First-principles data

COSCl₂ (P2₁/c, no. 14)
functional: r2SCAN+rVV10
E_hull: 98 meV/atom
atomisation energy per atom: 3.76 eV/atom
crystal density: 2.09 g/cm³

KBBr₄ (Pmn2₁, no. 31)
functional: r2SCAN+rVV10
E_hull: 15 meV/atom
atomisation energy per atom: 3.24 eV/atom
crystal density: 3.36 g/cm³

CaRa₂SeO₆ (Fm3̄m, no. 225)
functional: r2SCAN
E_hull: 0.0 meV/atom
atomisation energy per atom: 4.75 eV/atom
crystal density: 7.67 g/cm³
heat of formation with spin-orbit effects included: -2.284 eV/atom

YAgKCl₅ (C2/c, no. 15)
functional: r2SCAN+rVV10
E_hull: 57 meV/atom
atomisation energy per atom: 3.95 eV/atom
crystal density: 3.01 g/cm³

MnAcGeO₅ (C2/c, no. 15)
functional: r2SCAN+U
E_hull: 0.0 meV/atom
crystal density: 6.78 g/cm³
heat of formation with spin-orbit effects included: -2.642 eV/atom

CsZrPS5 (P-1)
functional: r2SCAN+rVV10
E_hull: 0.0 meV/atom
atomisation energy per atom: 4.43 eV/atom
crystal density: 3.13 g/cm³

C₂₀H₁₂N₆O₂ (P2₁/c, no. 14)
functional: r2SCAN+rVV10
E_hull: 289 meV/atom
atomisation energy per atom: 5.41 eV/atom
crystal density: 1.53 g/cm³

CeCs₃Sb₂Te₆ (C2/m, no. 12)
functional: r2SCAN+rVV10
E_hull: 23 meV/atom
atomisation energy per atom: 3.24 eV/atom
crystal density: 5.34 g/cm³
heat of formation with spin-orbit effects included: -0.957 eV/atom

HgCa₂K₃F₉ (P3̄m1, no. 164)
functional: r2SCAN
E_hull: 49 meV/atom
atomisation energy per atom: 4.17 eV/atom
crystal density: 3.57 g/cm³
heat of formation with spin-orbit effects included: -3.160 eV/atom

C₃₂H₃₄N₄O₆ (P1̄, no. 2)
functional: r2SCAN+rVV10
E_hull: 197 meV/atom
atomisation energy per atom: 4.95 eV/atom
crystal density: 1.41 g/cm³

Ga₂AuBa₈ (C2/m, no. 12)
functional: r2SCAN
E_hull: 24 meV/atom
atomisation energy per atom: 2.63 eV/atom
crystal density: 4.98 g/cm³
heat of formation with spin-orbit effects included: -0.316 eV/atom

Cs3Nd2HoO6 (C2/m)
functional: r2SCAN
remark: 4f levels left out
E_hull: 9 meV/atom
crystal density: 6.70 g/cm³